Calculated properties

| crystal | symmetry | system | functional | Curie temperature from exchange parameters fitted to energies of magnetic configurations [K] |
|---|---|---|---|---|
| CaCdCr4Te8 | F-43m | - | r2SCAN fit to orders, Monte Carlo | 241 |
| NiMnF4 | P2/c | transition: Curie | r2SCAN+U fit to orders, Monte Carlo | 78 |
| KCrF6 | R-3 | - | r2SCAN+U fit to orders, Monte Carlo | 1 |
| CoCr5S8 | I-4m2 | transition: Curie | r2SCAN fit to orders, Monte Carlo | 369 |